Computed values

Formula, Space group, System, Functional, Remark, Surface ionization energy [eV]
Dy2WO6, #15, (2 2 1)-oriented surface, r2SCAN meta-GGA, 4f levels left out, 6.61
PbZr3O8, #121, "(1 1 2)-oriented surface, 2 O termination above O, from the bulk band edges", HSE06 hybrid DFT, -, 7.82
PbNiF6, R-3, "(10-11) surface, ending in half a plane of Ni over F, from the bulk band edges", r2SCAN+U, -, 10.06
SrZn2N2, #164, (01-11)-oriented surface, r2SCAN meta-GGA, -, 3.04
BaCrF5, P212121, "(110) surface, ending in half a plane of F over half a plane of F and F, from the bulk band edges", HSE06 hybrid DFT, -, 8.47
cotunnite-type ZrO2, #62, (0 0 1)-oriented surface, r2SCAN meta-GGA, -, 7.32
Cu2Ga2TeSe3, #5, "(1 1 -1)-oriented surface, GaSe2 termination above Cu, from the bulk band edges", r2SCAN meta-GGA, -, 5.05
Sr3MgGe2, #72, "(0 1 1)-oriented surface, Ge termination above Sr, from the bulk band edges", HSE06 hybrid DFT, -, 3.62